ZnAs2Te in R3m, rhombohedral | BEEF-vdW | lowest optical phonon at the zone centre (negative if imaginary): 45.39 cm⁻¹
In3Ga2AsSb4 in R3m, on the lattice of In3Al2AsSb4 | GGA-PBEsol | lowest optical phonon at the zone centre (negative if imaginary): 27.04 cm⁻¹
IrRhZnGa in F-43m, cubic, biaxially strained by +3% in the (110) plane | r²SCAN | lowest optical phonon at the zone centre (negative if imaginary): 141.8 cm⁻¹
ZrReS2Te2 in P3m1, trigonal | rVV10 | lowest optical phonon at the zone centre (negative if imaginary): 21.97 cm⁻¹